Simulation summary

LiNaAl2Se4 [Pmm2]
functional: DFT (LDA)
remark: doubtful: it includes the strain energy of another functional's geometry
energy relative to the I-42m order: -1.246 meV/atom

HfTi₂Pt₄Sb₄ [Aem2, orthorhombic]
functional: AM05
remark: doubtful: it includes the strain energy of another functional's geometry
energy relative to the I-42m order: -2.854 meV/atom